Simulation summary

| formula | symmetry | theory | remark | total magnetic moment per formula unit [μB] |
|---|---|---|---|---|
| MnAlO2Cl2 | Pmm2, no. 25 | rVV10 | another spin order may be lower | 4.00 |